First-principles data

Within r2SCAN meta-GGA, cubic Mn$_2$WAl (space group Fm$\bar{3}$m, no. 225) is found to have an unscreened Drude ħω_p of 3.35 eV, a solar absorptance α$_s$ (opaque) of 50 %, a visible transmittance T$_{vis}$ at a film thickness of 10 nm of 26 % and an average interband ε₂ between 800 and 2500 nm of 24.